a-Hf0.51Al0.34La0.15O1.75 by r²SCAN+rVV10 (remark: a learned potential made the glass) => Cahill-Pohl minimum thermal conductivity at 300 K 0.99 W/(m K), Cahill-Pohl minimum thermal conductivity at high temperature 1.1 W/(m K), longitudinal speed of sound 5.22 km/s, transverse speed of sound 2.76 km/s
a-Al0.37Si0.34La0.29O1.67 by r²SCAN+rVV10 (remark: a learned potential made the glass) => Cahill-Pohl minimum thermal conductivity at 300 K 0.99 W/(m K), Cahill-Pohl minimum thermal conductivity at high temperature 1.1 W/(m K), longitudinal speed of sound 5.54 km/s, transverse speed of sound 2.89 km/s
a-La0.38Nb0.34Hf0.28O1.98 by r²SCAN+rVV10 (remark: a learned potential made the glass) => Cahill-Pohl minimum thermal conductivity at 300 K 0.80 W/(m K), Cahill-Pohl minimum thermal conductivity at high temperature 0.88 W/(m K), longitudinal speed of sound 4.59 km/s, transverse speed of sound 2.33 km/s
a-ZnInSnOx (Zn:In:Sn = 79:13:8) by r²SCAN+rVV10 (remark: a learned potential made the glass) => Cahill-Pohl minimum thermal conductivity at 300 K 0.95 W/(m K), Cahill-Pohl minimum thermal conductivity at high temperature 1.1 W/(m K), longitudinal speed of sound 5.23 km/s, transverse speed of sound 2.51 km/s
amorphous In53Ge28Ga19 oxide by r²SCAN+rVV10 (remark: a learned potential made the glass) => Cahill-Pohl minimum thermal conductivity at 300 K 0.91 W/(m K), Cahill-Pohl minimum thermal conductivity at high temperature 1.0 W/(m K), longitudinal speed of sound 4.98 km/s, transverse speed of sound 2.52 km/s
a-Se0.6As0.28In0.12 by r²SCAN+rVV10 (remark: a learned potential made the glass; its conductivities tend to be high) => Cahill-Pohl minimum thermal conductivity at 300 K 0.29 W/(m K), Cahill-Pohl minimum thermal conductivity at high temperature 0.29 W/(m K), longitudinal speed of sound 2.40 km/s, transverse speed of sound 1.26 km/s
amorphous As18Ge16P7Se59 by r²SCAN+rVV10 (remark: a learned potential made the glass; its conductivities tend to be high) => Cahill-Pohl minimum thermal conductivity at 300 K 0.27 W/(m K), Cahill-Pohl minimum thermal conductivity at high temperature 0.27 W/(m K), longitudinal speed of sound 2.24 km/s, transverse speed of sound 1.21 km/s
a-Si0.71P0.15Zr0.14O2.08 by r²SCAN+rVV10 (remark: a learned potential made the glass) => Cahill-Pohl minimum thermal conductivity at 300 K 0.99 W/(m K), Cahill-Pohl minimum thermal conductivity at high temperature 1.1 W/(m K), longitudinal speed of sound 5.39 km/s, transverse speed of sound 3.25 km/s
amorphous hafnium zirconium lanthanum magnesium oxynitride (Zr/(Hf+Zr+La+Mg) = 0.29, La/(Hf+Zr+La+Mg) = 0.21, Mg/(Hf+Zr+La+Mg) = 0.12, N/(N+O) = 0.4) by r²SCAN+rVV10 (remark: a learned potential made the glass) => Cahill-Pohl minimum thermal conductivity at 300 K 0.87 W/(m K), Cahill-Pohl minimum thermal conductivity at high temperature 0.96 W/(m K), longitudinal speed of sound 4.86 km/s, transverse speed of sound 2.58 km/s
a-Al0.62P0.25Na0.13O1.62 by r²SCAN+rVV10 (remark: a learned potential made the glass) => Cahill-Pohl minimum thermal conductivity at 300 K 1.1 W/(m K), Cahill-Pohl minimum thermal conductivity at high temperature 1.3 W/(m K), longitudinal speed of sound 6.11 km/s, transverse speed of sound 3.45 km/s
a-Sn0.66Zn0.29Si0.05O1.71 by r²SCAN+rVV10 (remark: a learned potential made the glass) => Cahill-Pohl minimum thermal conductivity at 300 K 0.95 W/(m K), Cahill-Pohl minimum thermal conductivity at high temperature 1.1 W/(m K), longitudinal speed of sound 5.25 km/s, transverse speed of sound 2.60 km/s
a-Hf0.67Al0.22Ti0.11O1.89 by r²SCAN+rVV10 (remark: a learned potential made the glass) => Cahill-Pohl minimum thermal conductivity at 300 K 1.0 W/(m K), Cahill-Pohl minimum thermal conductivity at high temperature 1.1 W/(m K), longitudinal speed of sound 5.18 km/s, transverse speed of sound 2.70 km/s
a-Sn–In–Si–O (14.2 at.% Sn, 12.8 at.% In, 8.5 at.% Si and 64.5 at.% O) by r²SCAN+rVV10 (remark: a learned potential made the glass) => Cahill-Pohl minimum thermal conductivity at 300 K 0.92 W/(m K), Cahill-Pohl minimum thermal conductivity at high temperature 1.0 W/(m K), longitudinal speed of sound 4.97 km/s, transverse speed of sound 2.57 km/s
amorphous silicon aluminum oxynitride (Al/(Si+Al) = 0.07, N/(N+O) = 0.48) by r²SCAN+rVV10 (remark: a learned potential made the glass) => Cahill-Pohl minimum thermal conductivity at 300 K 1.4 W/(m K), Cahill-Pohl minimum thermal conductivity at high temperature 1.9 W/(m K), longitudinal speed of sound 8.20 km/s, transverse speed of sound 4.76 km/s
a-O-Ta (28.6 at.% Ta, balance O) by r²SCAN+rVV10 (remark: a learned potential made the glass) => Cahill-Pohl minimum thermal conductivity at 300 K 0.76 W/(m K), Cahill-Pohl minimum thermal conductivity at high temperature 0.82 W/(m K), longitudinal speed of sound 4.02 km/s, transverse speed of sound 2.20 km/s
amorphous Sb34As23Se43 by r²SCAN+rVV10 (remark: a learned potential made the glass; its conductivities tend to be high) => Cahill-Pohl minimum thermal conductivity at 300 K 0.29 W/(m K), Cahill-Pohl minimum thermal conductivity at high temperature 0.29 W/(m K), longitudinal speed of sound 2.38 km/s, transverse speed of sound 1.29 km/s
amorphous Ge27As23Se31S19 by r²SCAN+rVV10 (remark: a learned potential made the glass; its conductivities tend to be high) => Cahill-Pohl minimum thermal conductivity at 300 K 0.32 W/(m K), Cahill-Pohl minimum thermal conductivity at high temperature 0.33 W/(m K), longitudinal speed of sound 2.59 km/s, transverse speed of sound 1.42 km/s
a-C0.53B0.47 (mass density 2.710 g cm⁻³) by r²SCAN+rVV10 (remark: a learned potential made the glass) => Cahill-Pohl minimum thermal conductivity at 300 K 1.9 W/(m K), Cahill-Pohl minimum thermal conductivity at high temperature 4.5 W/(m K), longitudinal speed of sound 13.6 km/s, transverse speed of sound 8.08 km/s
a-Hf0.58Ta0.3Si0.12O2.15 by r²SCAN+rVV10 (remark: a learned potential made the glass) => Cahill-Pohl minimum thermal conductivity at 300 K 0.84 W/(m K), Cahill-Pohl minimum thermal conductivity at high temperature 0.92 W/(m K), longitudinal speed of sound 4.35 km/s, transverse speed of sound 2.40 km/s
amorphous silicon calcium oxynitride (Ca/(Si+Ca) = 0.37, N/(N+O) = 0.48) by r²SCAN+rVV10 (remark: a learned potential made the glass) => Cahill-Pohl minimum thermal conductivity at 300 K 1.2 W/(m K), Cahill-Pohl minimum thermal conductivity at high temperature 1.5 W/(m K), longitudinal speed of sound 7.10 km/s, transverse speed of sound 3.93 km/s
amorphous Si63Mg37 oxide by r²SCAN+rVV10 (remark: a learned potential made the glass) => Cahill-Pohl minimum thermal conductivity at 300 K 1.2 W/(m K), Cahill-Pohl minimum thermal conductivity at high temperature 1.4 W/(m K), longitudinal speed of sound 6.36 km/s, transverse speed of sound 3.62 km/s
amorphous silicon yttrium oxynitride (Y/(Si+Y) = 0.39, N/(N+O) = 0.17) by r²SCAN+rVV10 (remark: a learned potential made the glass) => Cahill-Pohl minimum thermal conductivity at 300 K 1.1 W/(m K), Cahill-Pohl minimum thermal conductivity at high temperature 1.3 W/(m K), longitudinal speed of sound 5.99 km/s, transverse speed of sound 3.32 km/s
a-Se0.81Ge0.11Te0.08 by r²SCAN+rVV10 (remark: a learned potential made the glass; its conductivities tend to be high) => Cahill-Pohl minimum thermal conductivity at 300 K 0.23 W/(m K), Cahill-Pohl minimum thermal conductivity at high temperature 0.24 W/(m K), longitudinal speed of sound 2.04 km/s, transverse speed of sound 1.08 km/s
amorphous hafnium aluminum oxynitride (Al/(Hf+Al) = 0.15, N/(N+O) = 0.22) by r²SCAN+rVV10 (remark: a learned potential made the glass) => Cahill-Pohl minimum thermal conductivity at 300 K 0.95 W/(m K), Cahill-Pohl minimum thermal conductivity at high temperature 1.1 W/(m K), longitudinal speed of sound 4.97 km/s, transverse speed of sound 2.61 km/s
a-Se0.6Ge0.25Sb0.15 by r²SCAN+rVV10 (remark: a learned potential made the glass; its conductivities tend to be high) => Cahill-Pohl minimum thermal conductivity at 300 K 0.28 W/(m K), Cahill-Pohl minimum thermal conductivity at high temperature 0.28 W/(m K), longitudinal speed of sound 2.37 km/s, transverse speed of sound 1.26 km/s
a-In0.36Zn0.36Sn0.28Ox by r²SCAN+rVV10 (remark: a learned potential made the glass) => Cahill-Pohl minimum thermal conductivity at 300 K 0.91 W/(m K), Cahill-Pohl minimum thermal conductivity at high temperature 1.0 W/(m K), longitudinal speed of sound 4.96 km/s, transverse speed of sound 2.52 km/s
a-Zr0.6W0.4O2.4 by r²SCAN+rVV10 (remark: a learned potential made the glass) => Cahill-Pohl minimum thermal conductivity at 300 K 0.80 W/(m K), Cahill-Pohl minimum thermal conductivity at high temperature 0.87 W/(m K), longitudinal speed of sound 4.35 km/s, transverse speed of sound 2.32 km/s
amorphous Sn62Zn38 oxide by r²SCAN+rVV10 (remark: a learned potential made the glass) => Cahill-Pohl minimum thermal conductivity at 300 K 0.94 W/(m K), Cahill-Pohl minimum thermal conductivity at high temperature 1.1 W/(m K), longitudinal speed of sound 5.09 km/s, transverse speed of sound 2.55 km/s
amorphous Al45Y30Si25 oxide by r²SCAN+rVV10 (remark: a learned potential made the glass) => Cahill-Pohl minimum thermal conductivity at 300 K 1.1 W/(m K), Cahill-Pohl minimum thermal conductivity at high temperature 1.3 W/(m K), longitudinal speed of sound 6.24 km/s, transverse speed of sound 3.37 km/s
a-Se0.5Si0.2S0.16Ge0.14 by r²SCAN+rVV10 (remark: a learned potential made the glass; its conductivities tend to be high) => Cahill-Pohl minimum thermal conductivity at 300 K 0.28 W/(m K), Cahill-Pohl minimum thermal conductivity at high temperature 0.29 W/(m K), longitudinal speed of sound 2.40 km/s, transverse speed of sound 1.32 km/s
a-Si0.48Ba0.29Nb0.23O1.82 by r²SCAN+rVV10 (remark: a learned potential made the glass) => Cahill-Pohl minimum thermal conductivity at 300 K 0.74 W/(m K), Cahill-Pohl minimum thermal conductivity at high temperature 0.80 W/(m K), longitudinal speed of sound 4.30 km/s, transverse speed of sound 2.34 km/s
amorphous As27S73 by r²SCAN+rVV10 (remark: a learned potential made the glass; its conductivities tend to be high) => Cahill-Pohl minimum thermal conductivity at 300 K 0.33 W/(m K), Cahill-Pohl minimum thermal conductivity at high temperature 0.34 W/(m K), longitudinal speed of sound 2.58 km/s, transverse speed of sound 1.38 km/s